First-principles data

| Compound | Symmetry | Theory | Remark | Result |
|---|---|---|---|---|
| ordered Sr0.2Ca0.8Se | C2/m | r²SCAN+rVV10 | - | highest phonon frequency 260 cm-1; highest longitudinal phonon frequency at gamma 260 cm-1; mean phonon frequency 147 cm-1; Debye temperature of the mean phonon frequency 282 K; widest phonon gap 0 cm-1; zero point energy 27.4 meV/atom |
| VCrS4 | P-6m2 | r²SCAN+rVV10 | may be too low, without LO-TO splitting | highest phonon frequency 452 cm-1 |
| BaSr2P2O8 | R-3m | r2SCAN | - | highest phonon frequency 1109 cm-1; highest longitudinal phonon frequency at gamma 1109 cm-1; mean phonon frequency 422 cm-1; Debye temperature of the mean phonon frequency 809 K; widest phonon gap 314 cm-1; zero point energy 78.4 meV/atom |
| InMn2AgTe4 | I-42m | r²SCAN+rVV10 | - | highest phonon frequency 207 cm-1; highest longitudinal phonon frequency at gamma 207 cm-1; mean phonon frequency 116 cm-1; Debye temperature of the mean phonon frequency 222 K; widest phonon gap 27 cm-1; zero point energy 21.5 meV/atom |
| inverse perovskite InNd3N | - | r2SCAN | - | highest phonon frequency 417 cm-1; mean phonon frequency 151 cm-1; Debye temperature of the mean phonon frequency 290 K; widest phonon gap 111 cm-1; zero point energy 28.1 meV/atom; isochoric specific heat at 298 K 0.209 J/(g K) |
| HoNa3Cl6 | P21/c | r²SCAN+rVV10 | - | highest phonon frequency 301 cm-1; highest longitudinal phonon frequency at gamma 301 cm-1; mean phonon frequency 144 cm-1; Debye temperature of the mean phonon frequency 277 K; widest phonon gap 0 cm-1; zero point energy 26.8 meV/atom |
| Au3AsS3 | R3c | r2SCAN | - | highest phonon frequency 372 cm-1; mean phonon frequency 176 cm-1; Debye temperature of the mean phonon frequency 338 K; widest phonon gap 99 cm-1; zero point energy 32.8 meV/atom; isochoric specific heat at 298 K 0.210 J/(g K) |
| Sn2Na3ClF6 | R-3c | r2SCAN | - | highest phonon frequency 509 cm-1; highest longitudinal phonon frequency at gamma 509 cm-1; mean phonon frequency 207 cm-1; Debye temperature of the mean phonon frequency 396 K; widest phonon gap 82 cm-1; zero point energy 38.4 meV/atom |